First-principles data

HSE06 predicts that SC16 gallium(III) arsenide (+2.4% isotropic strain within the (001) plane) has an energy difference ΔE with respect to the unstrained lattice of 10.66 meV per atom and a mean in-plane stress σ∥ (positive = tensile) of 3.280 GPa.